We ran DFT (r2SCAN) on KGa(SeO3)2 in Pnma and found that its phonon contribution to the entropy (T = 50 K) is 19 J/(mol K), its phonon contribution to the entropy (T = 100 K) is 65 J/(mol K), its phonon contribution to the entropy (T = 200 K) is 152 J/(mol K), its phonon contribution to the entropy (T = 298 K) is 222 J/(mol K), its phonon contribution to the entropy (T = 600 K) is 371 J/(mol K) and its phonon contribution to the entropy (T = 1000 K) is 492 J/(mol K).

When BaSrMgAsP in Cmc21 is calculated with r2SCAN+rVV10, the phonon contribution to the entropy (T = 50 K) is 22.0 J/(mol K), the phonon contribution to the entropy (T = 100 K) is 65.0 J/(mol K), the phonon contribution to the entropy (T = 200 K) is 133.5 J/(mol K), the phonon contribution to the entropy (T = 298 K) is 179.0 J/(mol K), the phonon contribution to the entropy (T = 600 K) is 263.5 J/(mol K) and the phonon contribution to the entropy (T = 1000 K) is 326.5 J/(mol K).